Formula, Symmetry, Method, Remark, Result
Sr2AgCd, Amm2, r2SCAN, -, cell volume V (Z = 2) 269.6 Å³
HfSn3SSe7, P3m1, r²SCAN+D3(BJ), -, cell volume V 307.4 Å³; number of atoms in the cell 12
Ti6Mo2N7, P4/mmm, r2SCAN, -, cell volume V 150.4 Å³; number of formula units Z 1; volume per atom 10.03 Å³
LiCaAs, Pnma, r²SCAN+rVV10, -, cell volume V 242.6 Å³; number of atoms in the cell 12
Y4Ge, Pbcm, r2SCAN, -, cell volume V (Z = 4) 600.2 Å³
TiO2, C2/c, PBE, -, cell volume V (Z = 8) 594.1 Å³; volume per atom 24.75 Å³
K4Sn2Si3O12, R-3c, r2SCAN, -, "cell volume V (hexagonal axes, 126 atoms) 1688 Å³"
CsNdS2, P63/mmc, r²SCAN+rVV10, -, cell volume V 246.2 Å³; number of atoms in the cell 8; volume per atom 30.78 Å³
TiFe, Pm-3m, rVV10, -, cell volume V (2 atoms) 26.04 Å³
MgMnF6, R-3, r2SCAN, -, "cell volume V (hexagonal axes, 24 atoms) 281.0 Å³"
wurtzite AlSb, P63mc, PET-OMAD-S (machine-learned potential), -, cell volume V (4 atoms) 116.5 Å³
Al4Si3, R3, r2SCAN, -, cell volume V (hexagonal axes) 312.5 Å³; number of formula units Z 3; volume per atom 14.88 Å³
rhombohedral Bi2Te3, R-3m, SevenNet-l3i5+D3(BJ) (machine-learned potential), -, "cell volume V (hexagonal axes, Z = 3) 503.2 Å³"
Sm2Bi4O9, Ibam, LDA, -, cell volume V (Z = 4) 973.8 Å³
TiRh2Al5, Cm, r²SCAN+rVV10, -, cell volume V (Z = 2) 235.6 Å³; volume per atom 14.73 Å³
ordered Cd0.375Hg0.375Zn0.25Se, Cmm2, Stillinger-Weber (force field), -, cell volume V 850.1 Å³; number of atoms in the cell 32; volume per atom 26.56 Å³
Sc3Au2Hg, P4/mmm, HSE12s, -, cell volume V (6 atoms) 121.7 Å³
La2Mn2O3S2, I4/mmm, r2SCAN, not the ground state, cell volume V (18 atoms) 307.2 Å³
Al2Ga2P2BiSb, Pmm2, LAK, -, cell volume V (8 atoms) 209.4 Å³
Rb2MnCl6, Fm-3m, r²SCAN+rVV10, -, cell volume V 925.2 Å³; number of atoms in the cell 36
Li3FeN2, I-42d, r²SCAN+rVV10, -, cell volume V 214.6 Å³; number of formula units Z 4
TaNbRu, Fmm2, r2SCAN, -, cell volume V 198.1 Å³; number of formula units Z 4
CaCdO2, P4/mmm, SCAN+rVV10, -, cell volume V 53.26 Å³; number of formula units Z 1
Sn3O2, C2221, r²SCAN+rVV10, -, cell volume V 3437 Å³; number of formula units Z 32
Mo(OH)3, P1, PBE, -, cell volume V 114.8 Å³; number of atoms in the cell 14
Zr2CSi, Pmmn, PET-MAD-S 1.6 (machine-learned potential), -, cell volume V (Z = 2) 129.3 Å³
CsTl2InBr4, P2/m, r2SCAN, -, cell volume V (8 atoms) 318.9 Å³
CaBiOBr2F, P4/nmm, r2SCAN, -, cell volume V 256.3 Å³; number of atoms in the cell 12
Ti3NbCoAl5, P4mm, PET-OMat-S (machine-learned potential), -, cell volume V (10 atoms) 154.5 Å³
LuInF4, C2/c, HSE06, -, cell volume V (24 atoms) 459.6 Å³; volume per atom 19.15 Å³
WSe3, Im-3, PBEsol, -, cell volume V 692.9 Å³; number of atoms in the cell 32
Cr2S3, R-3c, r2SCAN, -, cell volume V (hexagonal axes) 513.9 Å³; number of atoms in the cell 30